VASP (PBEsol) run on crystal of WS2 grown at anion share 0.3 and a temperature of 650 °C, with tantalum doping of 10^18.5 per cm³ finished: log₁₀ of the valence-band hole concentration in cm⁻³ = 17.94, E_A − E_V = 0.110 eV, log₁₀ solid solubility (cm⁻³) = 20.71, supersaturation (μ − μ_sat) = -0.968 eV
Our DFT code (r²SCAN) run on crystal of germanium grown at 750 °C with gallium impurities at a density of 10^17.9 cm⁻³ finished: log₁₀ of the valence-band hole concentration in cm⁻³ = 18.27, E_A − E_V = 0.00847 eV, supersaturation (μ − μ_sat) = -1.14 eV
Our DFT code (r²SCAN) run on 4H-SiC:Al ([Al] = 10^19.25 cm⁻³, growth temperature 1400 °C, anion share 1) finished: log₁₀ of the valence-band hole concentration in cm⁻³ = 18.49, log₁₀ of the concentration of compensating charges in cm⁻³ = 12.74, supersaturation (μ − μ_sat) = -0.320 eV